Calculated properties

According to PBEsol, CrWTiHf2N5 [Imm2] (remark: doubtful: the cell and its end members may not have kept one structure) has an E_mix (ref. Cr2TiHf2N5 and W2TiHf2N5, both Imm2) of -2.080 meV/atom.